Simulation summary

bcc Se in Im-3m, No. 229 / PBE / density 6.45 g/cm3 / signed distance to the hull of all other phases (positive above) 598 meV per atom / cohesive energy Ec 2.03 eV atom⁻¹ / density of states at the Fermi level 0.77 per eV per atom [experimental value: Se (P3121): cohesive energy 2.35 eV per atom (sublimation energy); Se (hexagonal chains, P3121): density 4.81 g/cm³ (298 K)]
La3B2N4 in Immm, No. 71 / r2SCAN / density 6.40 g/cm3 / signed distance to the hull of all other phases (positive above) -17 meV per atom / cohesive energy Ec 6.33 eV atom⁻¹ / density of states at the Fermi level 0.12 per eV per atom [experimental value: density 6.43 g/cm³ (orthorhombic, single crystal, calculated from X-ray cell, X-ray diffraction)]
KCoFeS2 in I-4m2, No. 119 / r2SCAN / density 3.87 g/cm3 / signed distance to the hull of all other phases (positive above) 57 meV per atom / cohesive energy Ec 4.01 eV atom⁻¹ / density of states at the Fermi level 0.43 per eV per atom
SrSn3 in Pm-3m, No. 221 / r2SCAN / density 6.47 g/cm3 / signed distance to the hull of all other phases (positive above) 82 meV per atom / cohesive energy Ec 3.27 eV atom⁻¹ / density of states at the Fermi level 0.25 per eV per atom
K2RuO4 in C2/m, No. 12 / r2SCAN / density 3.24 g/cm3 / cohesive energy Ec 4.25 eV atom⁻¹
KLiSO4 in P63, No. 173 / r2SCAN / density 2.40 g/cm3 / signed distance to the hull of all other phases (positive above) -7 meV per atom / cohesive energy Ec 4.44 eV atom⁻¹ [experimental value: density 2.393 g/cm³]
ErH3 in Fm-3m, No. 225 / r2SCAN / density 8.71 g/cm3 / signed distance to the hull of all other phases (positive above) 94 meV per atom / density of states at the Fermi level 0.07 per eV per atom [experimental value: ErH3 (hexagonal, P-3c1): density 7.6 g/cm³ (approximate)]
AuCu3-type YSn3 in Pm-3m, No. 221 / r2SCAN / density 7.14 g/cm3 / cohesive energy Ec 3.87 eV atom⁻¹ / density of states at the Fermi level 0.602 per eV per atom
Li2Ba2Te3 in R-3m, No. 166 / PBE / density 4.52 g/cm3 / signed distance to the hull of all other phases (positive above) 15 meV per atom / cohesive energy Ec 3.51 eV atom⁻¹
SmTiTaO6 in Pna21, No. 33 / r2SCAN / density 7.28 g/cm3 / signed distance to the hull of all other phases (positive above) -14 meV per atom
GaBr3 in P63/mmc / r²SCAN+D4 / density 3.82 g/cm3 / signed distance to the hull of all other phases (positive above) 287 meV per atom [experimental value: GaBr3 (orthorhombic): density 3.69 g/cm³ (298 K)]
NiAs-type CoSe in P63/mmc, No. 194 / r2SCAN / density 7.32 g/cm3 / cohesive energy Ec 3.85 eV atom⁻¹ / density of states at the Fermi level 0.505 per eV per atom [experimental value: density 7.65 g/cm³ (hexagonal, 298 K), cohesive energy 3.74 eV per atom (heats of formation)]
ZrCl2 in Fm-3m, No. 225 / r2SCAN / density 4.250 g/cm3 / average nearest-neighbour interatomic distance 2.740 Å / cell length a 6.328 Å / average nearest-neighbor distance at the 6-coordinate Cl site 2.881 Å
Na5OsO6 in C2/m, No. 12 / r2SCAN / density 4.70 g/cm3 / signed distance to the hull of all other phases (positive above) -115 meV per atom / cohesive energy Ec 4.17 eV atom⁻¹
Rb3La2H6 in P-3m1, No. 164 / PBE / density 3.33 g/cm3 / signed distance to the hull of all other phases (positive above) 130 meV per atom / cohesive energy Ec 2.50 eV atom⁻¹ / density of states at the Fermi level 0.28 per eV per atom
RbLiSn2Te3 in R3m, No. 160 / r²SCAN+rVV10 / density 5.15 g/cm3 / signed distance to the hull of all other phases (positive above) 48 meV per atom / cohesive energy Ec 3.08 eV atom⁻¹
BiBr in Cmcm, No. 63 / r²SCAN+rVV10 / density 6.80 g/cm3 / cohesive energy Ec 2.47 eV atom⁻¹ / density of states at the Fermi level 0.042 per eV per atom
CsBi2 in P63/mmc / PBE / density 7.56 g/cm3 / cohesive energy Ec 2.21 eV atom⁻¹ / density of states at the Fermi level 0.61 per eV per atom
ScMn2Si2 in I4/mmm, No. 139 / r2SCAN / density 4.77 g/cm3 / signed distance to the hull of all other phases (positive above) -11 meV per atom / cohesive energy Ec 4.54 eV atom⁻¹ / density of states at the Fermi level 0.39 per eV per atom
CaIn2P2 in P-3m1, No. 164 / r2SCAN / density 4.37 g/cm3 / signed distance to the hull of all other phases (positive above) 68 meV per atom / cohesive energy Ec 3.44 eV atom⁻¹
Ni6Zn2CN in P4/mmm, No. 123 / r2SCAN / density 8.15 g/cm3 / cohesive energy Ec 4.44 eV atom⁻¹ / density of states at the Fermi level 0.55 per eV per atom
GaZrS3 in P3m1, No. 156 / r²SCAN+rVV10 / density 3.79 g/cm3 / signed distance to the hull of all other phases (positive above) 6 meV per atom / cohesive energy Ec 5.03 eV atom⁻¹
KLuZnPo3 in Cmcm, No. 63 / r²SCAN+rVV10 / density 7.46 g/cm3 / signed distance to the hull of all other phases (positive above) -10 meV per atom / cohesive energy Ec 3.38 eV atom⁻¹
ordered Cs0.5Na1.5O in R-3m, No. 166 / rev-vdW-DF2 / density 3.46 g/cm3 / signed distance to the hull of all other phases (positive above) 7 meV per atom